DFT results

ilmenite-type MgSnO3 (R-3) | PET-OMat-S (machine-learned potential) | volume of the unit cell (hexagonal axes): 352.0 Å³ | number of formula units Z: 6
CuC2O4·3H2O (Pcca, no. 54) | r²SCAN+rVV10 | volume of the unit cell (Z = 4): 617.0 Å³
LaPt2Al2 (P4/mmm, no. 123) | vdW-DF3-opt2 | volume of the unit cell (Z = 1): 98.43 Å³
MoPN3 (Amm2, no. 38) | PET-OMAD-S (machine-learned potential) | volume of the unit cell: 132.6 Å³ | number of formula units Z: 2
InBr2Cl (P1, no. 1) | r²SCAN+D3(BJ) | volume of the unit cell: 238.9 Å³ | number of formula units Z: 2
AcMg3 (Fm-3m, no. 225) | DFT (PBE) | volume of the unit cell (16 atoms): 460.5 Å³
Li4Cr2ReO7 (P1) | r²SCAN+rVV10 | volume of the unit cell: 120.4 Å³ | number of atoms in the cell: 14 | volume per atom: 8.600 Å³
CaLaSe2 (P4/mmm) | PBEsol+SOC | volume of the unit cell (4 atoms): 105.7 Å³
YThScGa6 (P-6m2, no. 187) | DFT (r2SCAN) | volume of the unit cell (9 atoms): 186.6 Å³ | volume per atom: 20.73 Å³
InAu2ZnGa (P3m1, no. 156) | DFT (PBEsol) | volume of the unit cell (Z = 1): 97.99 Å³
zincblende BeSe | DFT-LDA | volume of the unit cell (Z = 4): 131.2 Å³ | volume per atom: 16.40 Å³
Hg3S2ICl (C2/m) | r²SCAN+rVV10 | volume of the unit cell (56 atoms): 1577 Å³
Al2OTe2 (Imm2, no. 44) | SCAN | volume of the unit cell: 281.9 Å³ | number of formula units Z: 2
YCo3Si (P4/nmm) | DFT (r2SCAN) | volume of the unit cell (Z = 16): 1192 Å³
BaPt3Ag2 (P6/mmm) | DFT (r2SCAN) | volume of the unit cell: 121.2 Å³ | number of formula units Z: 1 | volume per atom: 20.20 Å³
K2InGaSb2 (Cm) | hybrid DFT (HSE06) | volume of the unit cell: 416.2 Å³ | number of formula units Z: 2